DFT results

P6/mmm SrPd5(10-10) on P4mm PbTiO3(100)
functional: r2SCAN+rVV10
remark: this method failed a lab check: work of separation
work of separation: 1.44 J/m²

Pb3ZrTi2O9 in Pmm2, no. 25
functional: DFT (r2SCAN)
remark: signs depend on the cell's orientation
electrons' part of the Pockels coefficient (r51): -1.81 pm/V
electrons' part of the Pockels coefficient (r42): -1.64 pm/V
electrons' part of the Pockels coefficient (r13): -1.72 pm/V
electrons' part of the Pockels coefficient (r23): -1.55 pm/V
electrons' part of the Pockels coefficient (r33): 0.14 pm/V

RbNaLi6Si2O8 in C2/m, no. 12
functional: DFT (r2SCAN)
mean Bader basin volume (Rb): 22.0 Å³
mean Bader basin volume (Na): 8.0 Å³
mean Bader basin volume (Li): 3.0 Å³
mean Bader basin volume (Si): 2.8 Å³
mean Bader basin volume (O): 17.2 Å³

Mg4SnSb in P4/mmm, (101) surface, 7.8 Å film
functional: hybrid DFT (HSE06)
density of states within about 0.2 eV of the Fermi level: 0.152 states/eV per atom

hexagonal Ti3Al(0001)/cubic PaAs(100) interface
functional: r2SCAN+rVV10
work of separation: 2.89 J/m²
shortest distance across: 2.49 Å
contact potential: 1.09 eV

Ti2CuZn8 in C2/m, no. 12
functional: DFT (r2SCAN)
mean Bader charge (Ti): 1.06 e
mean Bader charge (Cu): -0.23 e
mean Bader charge (Zn): -0.24 e

P2S2Se in R-3m
functional: PET-OMat-S+D3(BJ) (machine-learned potential)
lowest optical phonon at the zone centre (negative if imaginary): -184.8 cm⁻¹

rock salt zirconium carbide, +2% uniaxial strain along [111], other dimensions held
functional: DFT-PBEsol
lowest optical phonon at the zone centre (negative if imaginary): 417.9 cm⁻¹

GaCrO3 in C2/m, no. 12
functional: hybrid DFT (HSE06)
calculated band gap: 4.55 eV

PbMgI4 in C2/m, no. 12
functional: r2SCAN+rVV10
hole density of states mass: 0.89 m_e
effective density of valence states at 300 K: 2.1e+19 per cm³
distance to the next valence band: 0.61 eV

Tl3AgMn2Cl9 in P-3m1, no. 164
functional: r2SCAN+U+rVV10
nearest neighbours (Mn–Cl): 2.43 Å
nearest neighbours (Ag–Cl): 2.58 Å
nearest neighbours (Tl–Cl): 3.47 Å

SnSb2O6 in C2/c, no. 15
functional: DFT-PBEsol
remark: without LO-TO splitting
highest zone-center phonon: 781 cm⁻¹

Al2NP in P3m1
functional: HSEsol
volume: 14.7 Å³ per atom

BaNi2S3 in Cmcm, no. 63
functional: hybrid DFT (HSE06)
calculated band gap: 1.43 eV

Ca6Ga2NF in Fm-3m, no. 225
functional: DFT (r2SCAN)
electrons per atom (filled shells, F 2p): 5.8
band centre from the Fermi level (filled shells, F 2p): -8.40 eV

Pb4Ge3Sn in Cmm2, +3% biaxial strain in the (100) plane
functional: DFT-PBEsol
calculated band gap: 0.00 eV